First-principles data

1. Ge3P4 [P-43m, No. 215]: r2SCAN lowest zone-center optical phonon frequency (negative if imaginary) 106.8 cm^-1, lattice thermal conductivity at 300 K, averaged over x, y and z 24.19 W m-1 K-1, direction-averaged lattice contribution to the thermal conductivity at 300 K with every element isotopically pure 29.57 W m-1 K-1
2. InAl3AsSb3 [Cm], +1% biaxial strain in the (001) plane: r2SCAN lowest zone-center optical phonon frequency (negative if imaginary) 43.90 cm^-1
3. SrHfCu4Al2 [P-6m2]: MACE-MPA-0 (machine-learned potential) lowest zone-center optical phonon frequency (negative if imaginary) 73.62 cm^-1
4. TaSnSSe3 [P3m1], +3% shear strain between [11-20] and [1-100]: r2SCAN+D3(BJ) lowest zone-center optical phonon frequency (negative if imaginary) 22.05 cm^-1